1. Cs-Al-Bi compound Cs3Al2Bi3 (space group P2_1/m): r²SCAN+rVV10 hole mass (along c) 0.83 m_e, hole mass (along b) 0.94 m_e, hole mass (normal to the bc plane) 9.1 m_e
2. Na5Nd4Si4O16F (space group I-4): DFT (r2SCAN) hole mass (in the ab plane) 24 m_e, hole mass (along c) 6.1 m_e
3. PuTeCl (space group P2_1/m): r²SCAN+rVV10 hole mass (along a) 0.98 m_e, hole mass (along b) 1.4 m_e
4. CmH2Cl (space group P-3m1): r²SCAN+rVV10 hole mass (in the ab plane) 0.36 m_e
5. Bi2Cu2O2TeS (space group P4mm): DFT (r2SCAN) hole mass (in the ab plane) 0.36 m_e, hole mass (along c) 18 m_e
6. K2AgGa3F12 (potassium silver gallium fluoride) (space group R-3m): DFT (r2SCAN) hole mass (in the ab plane) 40 m_e
7. IrTe2Br (space group R3m): r²SCAN+rVV10 hole mass (in the ab plane) 1.4 m_e, hole mass (along c) 1.8 m_e
8. C6H4CdN4S2 (space group P2_1/m): r²SCAN+rVV10 hole mass (at 10° from the normal to the bc plane) 1.2 m_e, hole mass (along b) 2.7 m_e, hole mass (at 10° from c) 9.8 m_e
9. CaFeSiO5 (space group C2/c): r²SCAN+U hole mass (at 7° from [101]) 3.5 m_e, hole mass (at 10° from [10−1]) 6.1 m_e, hole mass (along b) 8.7 m_e
10. BiScTe3 (bismuth scandium telluride) (space group R3m): r²SCAN+rVV10 hole mass (in the ab plane) 0.60 m_e, hole mass (along c) 0.36 m_e
11. C12H8CuN4O2 (space group P2_1): r²SCAN+rVV10 hole mass (along b) 5.1 m_e, hole mass (along a) 23 m_e
12. Ba2P7Br (space group P2_1/m): r²SCAN+rVV10 hole mass (along b) 0.24 m_e, hole mass (at 4° from a) 3.3 m_e, hole mass (at 4° from the normal to the ab plane) 28 m_e
13. CuFeCm2O6 (space group P2_1/c): r²SCAN+U hole mass (at 9° from the normal to the ab plane) 1.7 m_e, hole mass (at 9° from a) 2.4 m_e, hole mass (along b) 2.6 m_e
14. Sr2ErNpN4 (space group P2/m): DFT (r2SCAN) hole mass (along b) 0.70 m_e, hole mass (along c) 9.8 m_e
15. KCuCrF6 (potassium copper chromium fluoride) (space group P2_1/c): r²SCAN+U hole mass (along b) 36 m_e, hole mass (along [101]) 44 m_e
16. C12H8O4Pb (space group C2/c): r²SCAN+rVV10 hole mass (at 9° from the normal to the bc plane) 4.6 m_e, hole mass (along b) 10 m_e, hole mass (at 9° from c) 13 m_e
17. C17H13ClO2 (space group P21): r²SCAN+rVV10 hole mass (at 3° from the normal to the bc plane) 2.7 m_e, hole mass (along b) 5.0 m_e, hole mass (at 3° from c) 20 m_e
18. Li8PoO6 (space group R-3): DFT (r2SCAN) hole mass (in the ab plane) 7.5 m_e, hole mass (along c) 5.2 m_e
19. MoTe2 (molybdenum telluride) (space group P-6m2): r²SCAN+rVV10 hole mass (in the ab plane) 1.3 m_e, hole mass (along c) 20 m_e
20. Na4OBr2 (space group I4/mmm): DFT (r2SCAN) hole mass (in the ab plane) 3.9 m_e
21. Sr3As2F (space group C2/c): r²SCAN+rVV10 hole mass (along b) 0.77 m_e, hole mass (at 31° from the normal to the bc plane) 1.2 m_e, hole mass (at 10° from [10−1]) 7.5 m_e
22. Rb2VIBr5 (space group Imm2): r²SCAN+U+rVV10 hole mass (along c) 0.69 m_e, hole mass (along b) 1.7 m_e, hole mass (along a) 1.9 m_e
23. Ca3Fe4V6O24 (space group P-1): r²SCAN+U hole mass (at 14° from [1−10]) 11 m_e, hole mass (at 19° from c) 31 m_e, hole mass (at 25° from [110]) 38 m_e
24. Tl2AcScTe4 (thallium actinium scandium telluride) (space group P2/m): r²SCAN+rVV10 hole mass (at 8° from the normal to the ab plane) 0.18 m_e, hole mass (at 8° from a) 0.28 m_e, hole mass (along b) 0.30 m_e
25. CsPuGeSe3 (space group P21/m): r²SCAN+rVV10 hole mass (along b) 2.3 m_e, hole mass (at 19° from the normal to the ab plane) 18 m_e
26. CaIrF6 (calcium iridium fluoride) (space group R-3): DFT (r2SCAN) hole mass (in the ab plane) 14 m_e, hole mass (along c) 12 m_e
27. K2BeO2 (potassium beryllium oxide) (space group P2_1/c): DFT (r2SCAN) hole mass (along a) 2.1 m_e, hole mass (along b) 44 m_e
28. FeCrV2O8 (iron chromium vanadium oxide) (space group C2/m): r²SCAN+U hole mass (along a) 6.3 m_e, hole mass (along b) 7.7 m_e
29. KBa2Cr2F11 (potassium barium chromium fluoride) (space group I4/mmm): r²SCAN+U hole mass (in the ab plane) 23 m_e